Calculated properties

compound, space group, functional, result
Ti8MnAl7, I4/mmm, DFT (PBEsol), conventional cell volume 492.5 Å³; number of formula units Z 2
CuNiZn2, P4/mmm, DFT (r2SCAN), unit cell volume (4 atoms) 48.11 Å³